Computed values

According to r²SCAN, Hf5ZrZn4 in P4/mmm, No. 123 has a DOS at EF of 0.47 per eV per atom.

According to r²SCAN, Y2Pd2Pt4B in I4/mmm, No. 139 has a DOS at EF of 0.45 per eV per atom.